Calculated properties

1. fergusonite LuNbO₄ (C2/c, No. 15), 600 K: r²SCAN κL,a 3.0 W/m·K, κL along b 2.4 W/m·K, c-axis phonon thermal conductivity kph 2.9 W/m·K
2. SiAsSe (Pnna), at 600 K: r²SCAN+rVV10 lattice heat conductivity 2.9 W/m·K, lattice thermal conductivity κl in the absence of isotopic disorder 2.9 W/m·K, lattice thermal conductivity κL for 100 nm grains 2.0 W/m·K, thermal diffusivity due to phonons 1.8 mm²/s, isochoric heat capacity per unit volume 1.63 MJ/(m³ K), anharmonic phonon line width in % of frequency (heat-capacity-weighted average) 1.9
3. Ca₂BiO₂(AsO₄) (Cmc2₁, No. 36), 300 K: r²SCAN lattice heat conductivity 1.8 W/m·K, lattice thermal conductivity κl in the absence of isotopic disorder 1.8 W/m·K, lattice thermal conductivity κL for 100 nm grains 1.4 W/m·K, thermal diffusivity due to phonons 0.81 mm²/s, isochoric heat capacity per unit volume 2.21 MJ/(m³ K), anharmonic phonon line width in % of frequency (heat-capacity-weighted average) 3.4
4. BiCu₂O₂(AsO₄) (Pnma, No. 62), 300 K: r²SCAN κL,a 2.1 W/m·K, κL along b 4.7 W/m·K, c-axis phonon thermal conductivity kph 1.8 W/m·K
5. V₇S₈ (P-1, No. 2), 600 K: r²SCAN κL,a 3.8 W/m·K, κL along b 3.7 W/m·K, c-axis phonon thermal conductivity kph 4.8 W/m·K
6. BaY2O4 (Fd-3m), at 600 K: r²SCAN lattice heat conductivity 4.4 W/m·K, lattice thermal conductivity κl in the absence of isotopic disorder 4.4 W/m·K, lattice thermal conductivity κL for 100 nm grains 3.3 W/m·K, thermal diffusivity due to phonons 1.9 mm²/s, isochoric heat capacity per unit volume 2.25 MJ/(m³ K), anharmonic phonon line width in % of frequency (heat-capacity-weighted average) 4.7
7. Tb₆OsI₁₀ (P-1, No. 2), 300 K: r²SCAN+rVV10 lattice heat conductivity 0.72 W/m·K, lattice thermal conductivity κl in the absence of isotopic disorder 0.72 W/m·K, lattice thermal conductivity κL for 100 nm grains 0.52 W/m·K, thermal diffusivity due to phonons 0.65 mm²/s, isochoric heat capacity per unit volume 1.10 MJ/(m³ K), anharmonic phonon line width in % of frequency (heat-capacity-weighted average) 2.0
8. CdI2 (P-3m1), at 300 K: r²SCAN+rVV10 lattice heat conductivity 0.96 W/m·K, lattice thermal conductivity κl in the absence of isotopic disorder 0.96 W/m·K, lattice thermal conductivity κL for 100 nm grains 0.81 W/m·K, thermal diffusivity due to phonons 0.84 mm²/s, isochoric heat capacity per unit volume 1.14 MJ/(m³ K), anharmonic phonon line width in % of frequency (heat-capacity-weighted average) 6.4
9. LaLuO3 (Pnma), at 300 K: r²SCAN lattice heat conductivity 2.8 W/m·K, lattice thermal conductivity κl in the absence of isotopic disorder 2.8 W/m·K, lattice thermal conductivity κL for 100 nm grains 2.0 W/m·K, thermal diffusivity due to phonons 1.2 mm²/s, isochoric heat capacity per unit volume 2.39 MJ/(m³ K), anharmonic phonon line width in % of frequency (heat-capacity-weighted average) 4.1
10. MnGeO3 (C2/c), at 300 K: r²SCAN+U κL,a 5.0 W/m·K, κL along b 4.5 W/m·K, c-axis phonon thermal conductivity kph 6.5 W/m·K
11. Pt₂AlCrO₈ (Immm, No. 71), 300 K: r²SCAN (remark: metallic, and in good metals electrons carry most of the heat; the lattice part leaves out scattering by electrons, so may be too high) lattice heat conductivity 48 W/m·K, lattice thermal conductivity κl in the absence of isotopic disorder 48 W/m·K, lattice thermal conductivity κL for 100 nm grains 22 W/m·K, thermal diffusivity due to phonons 17 mm²/s, isochoric heat capacity per unit volume 2.87 MJ/(m³ K), anharmonic phonon line width in % of frequency (heat-capacity-weighted average) 0.65
12. BiCrTiO₆ (P4₂nm, No. 102), 600 K: r²SCAN+U κL,a 4.5 W/m·K, κL along b 4.5 W/m·K, c-axis phonon thermal conductivity kph 5.0 W/m·K